DFT results

r2SCAN+rVV10 predicts that the (100) surface of Ba2ZnSe3 (Pnma) (ending in Ba over Se, half a plane of Ba, Se, Zn and Se) has a calculated gap at face of 1.35 eV. DFT-r2SCAN predicts that the (110) surface of Ce4Cl3NS3 (#36) (S termination above 2 Cl) has a calculated gap at face of 0.59 eV.